Calculations on TlRb2AsO4 (Imm2) with GGA-PBEsol yield a cell volume V (Z = 2) of 321.1 Å³ and a volume per atom of 20.07 Å³.

With GGA-PBE, we obtain for chalcopyrite BeSiAs2 (I-42d) a unit cell volume of 309.7 Å³ and a number of formula units Z of 4.

With MACE-MPA-0 (machine-learned potential), we obtain for PtCo2Cu3 (Pm) a unit cell volume (6 atoms) of 74.63 Å³ and a volume per atom of 12.44 Å³.

Calculations on C8H8Cu3Na2O16 (P-1) with r2SCAN+rVV10 yield a cell volume V of 410.7 Å³ and a number of atoms in the cell of 37.

Calculations on the platinum tin sulfide Pt2SnS6 (P-3m1) with r2SCAN+rVV10 yield a cell volume V of 181.3 Å³ and a number of formula units Z of 1.

With MACE-MPA-0 (machine-learned potential), we obtain for Ag2BeSiTe3S (P1) a cell volume V (8 atoms) of 209.7 Å³.

With GGA-PBEsol, we obtain for Sr3TiMoO8 (R3m) a unit-cell volume (hexagonal axes, 39 atoms) of 575.6 Å³ and a volume per atom of 14.76 Å³.

Calculations on Ag2ZnSnS4 (I-4) with r2SCAN+rVV10 yield a unit cell volume of 361.9 Å³ and a number of atoms in the cell of 16.